crystal & symmetry & theory & remark & result \\
\hline
Co3PtNi2 & C2/m & HSE12s & doubtful: the run may have ended in a false, metastable or unconverged electronic or spin state & total magnetic moment per formula unit 8.74 μB \\
rhombohedral KVF$_6$ (potassium hexafluorovanadate(V)) & R$\bar{3}$ & r2SCAN+rVV10 & - & magnetic moment 0.00 μB/formula unit \\
monoclinic La$_5$O$_6$ & C2/m & r2SCAN meta-GGA & - & net magnetic moment 0.00 μB/formula unit \\
cubic BiRuBa$_2$O$_6$ & Fm$\bar{3}$m & r2SCAN meta-GGA & not the ground state & total spin moment 3.0 μB/formula unit \\
tetragonal Pd$_2$FeMn$_3$ & P4/mmm & GGA-PBEsol & another spin order may be lower & total magnetic moment per formula unit 11.27 μB \\
monoclinic AgPS$_3$ & C2/m & GGA-PBE & - & magnetic moment per formula unit 0.00 μB \\
tetragonal TiLiF$_4$ & I4$_1$/a & r2SCAN+U & - & net moment 1.00 μB/formula unit \\
B2 RuHf & - & GGA-PBEsol & - & total spin moment 0.00 μB/formula unit \\
Rh3Bi2S2 & R-3m & r2SCAN meta-GGA & the magnetic order is undecided & total magnetic moment per formula unit 0.00 μB \\
monoclinic Y$_2$Sr$_2$CP$_2$ & C2/m & r2SCAN meta-GGA & the magnetic order is undecided & magnetic moment 0.43 μB per formula unit \\
cubic Cu$_3$Sc & Pm$\bar{3}$m & r2SCAN meta-GGA & - & magnetic moment 0.00 μB/formula unit \\
(CH3NH3)2HgCl4 & Cmce & HSE06+D3 & - & total magnetic moment 0.00 μB/formula unit \\